{"compound": "AlIn3Ge4O14", "space_group": "R-3m", "method": "r2SCAN", "unit cell volume (hexagonal axes, 66 atoms) [Å³]": 673.9}
{"compound": "Ca3Mg3Te2O12", "space_group": "P1", "method": "r2SCAN+rVV10", "unit-cell volume [Å³]": 225.2, "number of formula units Z": 1}